hexagonal B1 Mg2 N3 Zn1 (P63/mmc, no. 194) by r2SCAN meta-GGA => unit-cell volume (14 atoms) 168.8 Å³
orthorhombic As2 Pb1 Rb2 (Ibam, no. 72) by HSE06 hybrid DFT => cell volume V (20 atoms) 774.7 Å³
Sr2TiSnO6 (P4/mmm) by rigid-ion Morse (force field) => conventional cell volume (Z = 1) 127.8 Å³
cubic Cs2 O3 Pb2 (I213, no. 199) by vdW-DF3-opt2 => unit cell volume 741.6 Å³, number of atoms in the cell 28
rhombohedral tellurium disulfide (TeS2) (R-3m, no. 166) by r2SCAN+rVV10 => unit-cell volume (hexagonal axes, Z = 3) 224.5 Å³
orthorhombic Ag3 Al5 (Cmm2, no. 35) by r2SCAN meta-GGA => cell volume V (16 atoms) 262.5 Å³
Mg3GaC (Pm-3m) by DFT (PBEsol) => unit cell volume (5 atoms) 83.55 Å³, volume per atom 16.71 Å³
cubic Cr1 N2 Nb1 (Fd-3m, no. 227) by DFT (PBEsol) => unit cell volume (64 atoms) 607.3 Å³
rhombohedral Cl1 In2 P1 Pd3 (R3m, no. 160) by SevenNet-l3i5 (machine-learned potential) => cell volume (hexagonal axes) 406.4 Å³, number of atoms in the cell 21, volume per atom 19.35 Å³
WS3 (P4/mbm) by PBE+D3(BJ) => volume of the unit cell 546.1 Å³, number of atoms in the cell 16, volume per atom 34.13 Å³
kesterite-type CZGSe by PET-MAD-S 1.6 (machine-learned potential) => cell volume V (Z = 2) 349.5 Å³
Cs2NaCrO4 (P21) by r2SCAN+U => cell volume 306.9 Å³, number of formula units Z 2
hexagonal Cs1 La1 S2 (P63/mmc, no. 194) by r2SCAN meta-GGA => cell volume 262.6 Å³, number of formula units Z 2
monoclinic Cu3 Ga8 Ge4 (C2, no. 5) by r2SCAN meta-GGA => unit cell volume 508.0 Å³, number of atoms in the cell 30, volume per atom 16.93 Å³
rhombohedral Sn2 Te3 (R-3m, no. 166) by DFT-LDA => unit cell volume (hexagonal axes, Z = 3) 454.0 Å³
tetragonal Li2 Sc2 Sn1 (P4/mbm, no. 127) by r2SCAN meta-GGA => unit cell volume 202.3 Å³, number of formula units Z 2
cubic silicon hexaboride by BEEF-vdW => volume of the conventional unit cell 70.91 Å³, number of atoms in the cell 7
tetragonal Ca3 O12 Sr1 Zr4 (P-42m, no. 111) by TM => cell volume V 268.2 Å³, number of formula units Z 1
C12H7NO3 (P-1) by r2SCAN+rVV10 => unit cell volume (46 atoms) 437.5 Å³
orthorhombic Bi6 In2 Sr5 (Pbam, no. 55) by r2SCAN meta-GGA => unit-cell volume (26 atoms) 941.2 Å³
CaRu6SiP3 (P-6m2) by r2SCAN meta-GGA => unit-cell volume 154.6 Å³, number of atoms in the cell 11
tetragonal La1 O1 Sb1 Ta1 (P4/nmm, no. 129) by WC => unit cell volume 167.0 Å³, number of atoms in the cell 8
tetragonal Co1 Ni6 Si7 (P4/mmm, no. 123) by HSE06 hybrid DFT => unit-cell volume (Z = 1) 151.7 Å³
Ta2In2C (P63/mmc) by r2SCAN meta-GGA => volume of the conventional unit cell 174.6 Å³, number of formula units Z 2
monoclinic Ba1 Br3 Ca2 I3 (P2/m, no. 10) by DFT (PBE) => unit cell volume 1051 Å³, number of formula units Z 2, volume per atom 58.37 Å³
cubic lithium metal (Li) (Fm-3m, no. 225) by DFT (PBEsol) => volume of the unit cell 79.95 Å³, number of atoms in the cell 4, volume per atom 19.99 Å³
orthorhombic As1 Ba2 O6 Y1 (Amm2, no. 38) by HSE06 hybrid DFT => volume of the conventional unit cell 309.0 Å³, number of formula units Z 2
BaSr (P-3m1) by PET-OMat-S (machine-learned potential) => cell volume V 236.3 Å³, number of atoms in the cell 4, volume per atom 59.07 Å³
monoclinic Hf1 Si2 Ti1 (P21/m, no. 11) by PET-OMAD-S (machine-learned potential) => unit cell volume 125.4 Å³, number of formula units Z 2, volume per atom 15.68 Å³
triclinic C12H11BNF3 (P1, no. 1) by r2SCAN+rVV10 => unit cell volume (Z = 1) 276.6 Å³
Nb5Pt3Si8 (Pm) by rev-vdW-DF2 => volume of the conventional unit cell 246.2 Å³, number of formula units Z 1
orthorhombic Gd1 Hg1 Rb1 Se3 (Cmcm, no. 63) by r2SCAN+rVV10 => unit cell volume (Z = 4) 709.7 Å³, volume per atom 29.57 Å³